Calculated properties

r2SCAN predicts that trigonal La3MgP2N6 [P-3m1, #164] has a hyperbolic window width of 0.48 eV and an average interband ε₂ between 800 and 2500 nm of 4.1. r2SCAN gives monoclinic HfPtZn11 [C2/m, #12] a hyperbolic window width of 0.00 eV and an average interband ε₂ between 800 and 2500 nm of 49. r2SCAN predicts that orthorhombic Pd4CuZn8 [Pmm2, #25] has a hyperbolic window width of 0.00 eV and an average interband ε₂ between 800 and 2500 nm of 41. r2SCAN gives orthorhombic Cu3SeS [Ama2, #40] a hyperbolic window width of 0.01 eV and an average interband ε₂ between 800 and 2500 nm of 8.1. r2SCAN predicts that tetragonal AuInAl [P4/nmm, #129] has a hyperbolic window width of 0.00 eV and an average interband ε₂ between 800 and 2500 nm of 20. r2SCAN predicts that Sc4InSiN2 [P-6m2] has a hyperbolic window width of 0.31 eV and an average interband ε₂ between 800 and 2500 nm of 25. r2SCAN predicts that orthorhombic Sc3Ni [Pnma, #62] has a hyperbolic window width of 0.00 eV and an average interband ε₂ between 800 and 2500 nm of 29. r2SCAN predicts that orthorhombic SrAu2Zn5 [Immm, #71] has a hyperbolic window width of 0.00 eV and an average interband ε₂ between 800 and 2500 nm of 42. r2SCAN predicts that monoclinic Ni2Rh2Zn3 [C2/m, #12] has a hyperbolic window width of 0.00 eV and an average interband ε₂ between 800 and 2500 nm of 49. r2SCAN gives hexagonal SrGaAl [P-6m2, #187] a hyperbolic window width of 0.00 eV and an average interband ε₂ between 800 and 2500 nm of 18. r2SCAN predicts that C14 Laves phase ScRe2 has a hyperbolic window width of 0.00 eV and an average interband ε₂ between 800 and 2500 nm of 51. r2SCAN gives orthorhombic Ni3Zn2Si [Cmmm, #65] a hyperbolic window width of 0.00 eV and an average interband ε₂ between 800 and 2500 nm of 18. r2SCAN+rVV10 predicts that hexagonal BaTaSe3 [P63/mmc, #194] has a hyperbolic window width of 0.12 eV and an average interband ε₂ between 800 and 2500 nm of 5.5. r2SCAN predicts that hexagonal Ni5CuZn3 [P-62m, #189] has a hyperbolic window width of 0.00 eV and an average interband ε₂ between 800 and 2500 nm of 36. r2SCAN gives Sc3Pt2Au [P4/mmm] a hyperbolic window width of 0.00 eV and an average interband ε₂ between 800 and 2500 nm of 16. r2SCAN gives tetragonal Sr2NiZn3Ga4 [P-4m2, #115] a hyperbolic window width of 0.00 eV and an average interband ε₂ between 800 and 2500 nm of 33.